DFT results

r2SCAN+U+rVV10 gives PbMnVCl6 (No. 163) an energy separation to the next valence band of the same spin of 0.00 eV.
r2SCAN+rVV10 predicts that Ba3NbAs3O (Pnma) has a ratio of bulk to shear moduli (K/G) of 2.49, a speed of sound (longitudinal) of 3.62 km s⁻¹, a S-wave velocity VS of 1.85 km s⁻¹, an average sound velocity of 2.08 km s⁻¹, a characteristic Debye temperature Θ of 196 K and an amorphous limit of the lattice thermal conductivity of 0.41 W/(m K).
r2SCAN gives Co5Ni4Ir (No. 1) an elastic tensor component C44 of 108 GPa, an elastic tensor component C55 of 98.5 GPa, an elastic tensor component C66 of 76.1 GPa, an elastic tensor component C14 of 16.7 GPa, an elastic tensor component C15 of -9.6 GPa and an elastic tensor component C16 of 2.8 GPa.
r2SCAN predicts that MgZnO2 (No. 156) (under uniaxial strain of +3% in the [0001] direction) has a lattice constant a of 3.233 Å, a cell parameter along the c axis of 5.284 Å, a density of 4.225 g/cm^3, an average nearest-neighbor distance ⟨dNN⟩ of 1.977 Å, a d_min(Zn–first shell) of 1.989 Å and a longest Zn bond length in the first coordination shell of 1.991 Å.
r2SCAN with HSE06 band edges predicts that As_S in Ga5As3S3 (No. 25) (Wyckoff position 2h (0.5, 0.34, 0.27)) (remark: further charges may be stable) has a number of unpaired electrons (q = 0) of 1 and a number of unpaired electrons (q = -1) of 0.00.
r2SCAN+U gives Sr2MnNbO6 (I4/m) an elastic tensor component C11 of 293 GPa, an elastic tensor component C12 of 94.5 GPa, an elastic tensor component C13 of 105 GPa, an elastic tensor component C33 of 224 GPa, an elastic tensor component C44 of 69.7 GPa and an elastic tensor component C66 of 97.9 GPa.
HSE06 predicts that CuPS3 (No. 12) has an average nearest-neighbor distance around P (CN = 4) of 2.052 Å.
Boltzmann equation in r2SCAN+rVV10 gives beryllium selenide (No. 186) a r2SCAN BTE coherent share of κ_lat at 300 K of 0.12 %, a highest-to-lowest directional ratio of lattice thermal conductivity κl at 300 K obtained by solving the BTE with r2SCAN force constants of 1.27, a minimum principal component of κph(300 K) from the BTE at the r²SCAN level of 66.05 W/(m K), a mean ratio of phonon line width to phonon frequency at 300 K (DFT-BTE, r2SCAN) of 0.18 % and an average κ_lat (r2SCAN+vdW, 300 K) of 78.1 W/(m K).
HSE06 + spin-orbit coupling gives free carriers (electrons) in Ag3SeO3F3 (No. 146) a thermoelectric power at 900 K and a carrier density of 1e+18 cm⁻³ of -469 uV/K, a thermoelectric power at 900 K and a carrier density of 1e+19 cm⁻³ of -326 uV/K and a thermoelectric power at 900 K and a carrier density of 1e+20 cm⁻³ of -151 uV/K.
HSE06 gives SrLaFeO4 (No. 107) a site magnetic moment (max.) of 3.91 μ_B, a spontaneous magnetization of 0.00 T and an energy gain of the FM state over the most stable alternative spin configuration of -205 meV per magnetic atom. Experimentally, SrLaFeO4 (K2NiF4 type, I4/mmm) has an ordered moment of 4.96 μB (single crystal, for Fe).
r2SCAN predicts that barium monofluoride (No. 70) has a cohesion energy of 4.52 eV per atom and a density of 3.93 g/cm^3.
DD-RSH-CAM predicts that C2H12B2N2 (No. 14) has a computed E_gap of 9.79 eV.
r2SCAN predicts that a (100) slab of tetragonal Heusler FeRh2Sn (film thickness 6.1 Å) has a specific surface energy of 1.83 J/m².
HSE06 gives Ra2CdReO6 (No. 225) a computed min. direct gap of 1.37 eV.
PBEsol gives KCaP (No. 129) (remark: without LO-TO splitting) a top zone-centre optical mode of 267 cm⁻¹.
HSE06 gives the (Zn_Ga–V_Ga) defect complex in cubic gallium monoarsenide (remark: Zn_Ga–v_Ga can rearrange into a lower defect) a (2−/3−) charge transition level above the VBM of 0.72 eV, a (2−/3−) charge transition level below the CBM of 0.63 eV, a (3−/4−) charge transition level above the VBM of 1.19 eV and a (3−/4−) charge transition level below the CBM of 0.16 eV.
r2SCAN gives VWB2 (No. 38) an elastic shear modulus of 233 GPa, a Young's modulus (Y) of 565 GPa, a Poisson's ratio of 0.21, a density of 11 g/cm^3, a bulk modulus of 326 GPa and an elastic anisotropy index Aᵁ of 0.08.
r2SCAN gives a neutral La vacancy (site 1 of 2) in La3Pt4Ge2 (C2/m) (27-atom cell) (remark: doubtful: the cell's symmetry or starting geometry may have kept it from a lower structure) a N(E) within ~0.4 eV of EF of 0.612 states/eV per atom.
HSE06 gives Ta2GeSi3 (No. 99) an enthalpy of formation of -0.38 eV per atom.
r2SCAN predicts that La12Ru3In2 (No. 139) has a volume-specific absorption cross-section σ_abs/V of a small sphere in H₂O (400–700 nm) of 15 μm²/μm³ and a volume-specific absorption cross-section σ_abs/V of a small sphere in H₂O (700–1350 nm) of 4.0 μm²/μm³.
r2SCAN predicts that IrPtGa4 (I41/amd) has a Ga 4p orbital occupancy per atom of 1.9 and a centre of gravity of the occupied Ga 4p states with respect to the Fermi energy of -4.11 eV.
r2SCAN predicts that LaY4Al2 (No. 166) has a Re εr at 633 nm wavelength of 0.76 and an absorptive part ε2 of the complex permittivity for 633 nm light of 26.
r2SCAN predicts that RaAmF5 (No. 15) has an enthalpy of formation of -4.07 eV per atom.
B3LYP predicts that orthorhombic perovskite neodymium gallium oxide (remark: without LO-TO splitting) has a top zone-centre optical mode of 661 cm⁻¹.